First-principles data

r²SCAN predicts that NaNpO3 (#9) has a m*h (21° off [101]) of 3.3 m0, a m*h (12° off [10−1]) of 13 m0 and a hole effective mass along the b axis of 16 m0. r2SCAN+U gives MgMnV4O12 (#5) a hole effective mass mh* at 3° from [100] of 2.6 m0, a hole effective mass along the b axis of 4.9 m0 and a hole effective mass mh* at 3° from the (001) normal of 31 m0. r2SCAN+rVV10 predicts that Ag5AsSe4Cl2 (#38) has an effective hole mass along the crystallographic c axis of 0.74 m0, a hole effective mass along the b axis of 1.0 m0 and an a-axis hole mass mh,a of 2.4 m0. r2SCAN+rVV10 gives SrAg2PdCl6 (#1) a hole effective mass mh* at 6° from [100] of 1.7 m0, a mh* (12° from b*) of 5.6 m0 and a hole effective mass mh* at 15° from the (001) normal of 19 m0.